When RbBiCuCl6 in C2, No. 5 is calculated with r2SCAN+U+rVV10, the abs(m_spin) on Cu (SOC) is 0.61 μ_B and the total spin moment M_spin with spin–orbit coupling (SOC) is 1.00 μB per formula unit.